DFT results

| Formula | Symmetry | Functional | Result |
|---|---|---|---|
| triclinic Si4O11B2 | P1 | r²SCAN+rVV10 | unit cell volume (34 atoms) 434.2 Å³; volume per atom 12.77 Å³ |
| monoclinic WGeAs | C2/m | DFT (PBEsol) | unit cell volume (12 atoms) 198.9 Å³; volume per atom 16.57 Å³ |
| tetragonal Au5Fe2As3 | I4/mmm | r²SCAN+rVV10 | unit cell volume (Z = 2) 346.8 Å³ |
| Ga5As4Sb | R3m | r2SCAN meta-GGA | unit cell volume (hexagonal axes) 718.2 Å³; number of formula units Z 3 |
| monoclinic Al5Te6 | C2/m | r²SCAN-L | unit cell volume 569.7 Å³; number of formula units Z 2; volume per atom 25.90 Å³ |
| RuFe3Pb4 | R3 | DFT (PBE) | unit cell volume (hexagonal axes, 24 atoms) 480.5 Å³; volume per atom 20.02 Å³ |
| monoclinic Ga2Fe3Mn | C2/c | r2SCAN meta-GGA | unit cell volume (48 atoms) 602.9 Å³; volume per atom 12.56 Å³ |
| Cd4SSeTe2 | C2/m | DFT-LDA | unit cell volume (16 atoms) 373.5 Å³; volume per atom 23.34 Å³ |
| trigonal Zr2PtS3Se3 | P3m1 | HSE06+D3(BJ) | unit cell volume (9 atoms) 190.9 Å³ |
| monoclinic NbTiGe2Si2 | C2 | MACE-MPA-0 (machine-learned potential) | unit cell volume (Z = 2) 183.6 Å³ |
| rhombohedral yttrium scandate | R3c | DFT (PBE) | unit cell volume (hexagonal axes, 30 atoms) 393.9 Å³ |
| orthorhombic AlInSrO4 | Pnma | r2SCAN meta-GGA | unit cell volume 407.7 Å³; number of formula units Z 4 |
| 2H-silicon carbide | P63mc | r²SCAN+rVV10 | unit cell volume 41.24 Å³; number of formula units Z 2; volume per atom 10.31 Å³ |
| ZrP | Fm-3m | DFT-LDA | unit cell volume (8 atoms) 140.7 Å³; volume per atom 17.58 Å³ |
| orthorhombic CsH2I | Pmmn | r²SCAN+rVV10 | unit cell volume (8 atoms) 241.3 Å³ |
| tetragonal MnRbSe2 | I-4m2 | DFT (PBEsol) | unit cell volume (8 atoms) 214.7 Å³ |
| monoclinic V5P4Br4 | Cm | MACE-MPA-0 (machine-learned potential) | unit cell volume (26 atoms) 517.4 Å³ |
| cubic ZnIn2S4 | Fd-3m | DFT (PBE) | unit cell volume (56 atoms) 1268 Å³; volume per atom 22.64 Å³ |
| hexagonal Sc5GaN6 | P-6m2 | PET-OMat-S+D3(BJ) (machine-learned potential) | unit cell volume 155.5 Å³; number of atoms in the cell 12 |
| TlFeO3 | Pnma | r²SCAN+U | unit cell volume 229.0 Å³; number of atoms in the cell 20 |
| triclinic CuZr6O | P-1 | r2SCAN meta-GGA | unit cell volume (Z = 1) 153.8 Å³; volume per atom 19.23 Å³ |
| CdV2P4O14 | P-1 | PBEsol+U | unit cell volume (21 atoms) 248.1 Å³; volume per atom 11.82 Å³ |
| monoclinic Co2Ba2O5 | C2/c | r²SCAN+U | unit cell volume (36 atoms) 583.6 Å³ |
| hexagonal copper hydride | P63mc | optB88-vdW | unit cell volume (4 atoms) 32.68 Å³ |